Computed values

PBEsol predicts that In<sub>3</sub>AlGa<sub>2</sub>N<sub>5</sub>As (Cm, #8) has a unit-cell volume (24 atoms) of 355.8 Å³.
PBEsol gives Ti5Zn4Al (P4/mmm) a volume of the unit cell of 150.0 Å³ and a number of atoms in the cell of 10.
r2SCAN gives Ca<sub>2</sub>Pd<sub>2</sub>H (I4/mmm, #139) a unit-cell volume of 177.4 Å³, a number of atoms in the cell of 10 and a volume per atom of 17.74 Å³.
PET-OMAD-S+D3(BJ) (machine-learned potential) predicts that CdI2-type SiS<sub>2</sub> has a cell volume V of 50.25 Å³ and a number of formula units Z of 1.
r2SCAN+D3(BJ)-ATM gives InTe (P6<sub>3</sub>/mmc, #194) a cell volume (Z = 4) of 290.6 Å³ and a volume per atom of 36.33 Å³.
PBEsol gives Cd<sub>5</sub>Mg<sub>3</sub>Se<sub>4</sub>Te<sub>4</sub> (R3m, #160) a unit cell volume (hexagonal axes) of 1464 Å³ and a number of formula units Z of 3.
PET-OMat-S (machine-learned potential) predicts that HfSe<sub>2</sub> (P4<sub>2</sub>/nmc, #137) has a conventional cell volume of 145.1 Å³, a number of formula units Z of 2 and a volume per atom of 24.18 Å³.
r2SCAN predicts that Cd4S3Se (P3m1) has a volume of the unit cell of 210.4 Å³ and a number of atoms in the cell of 8.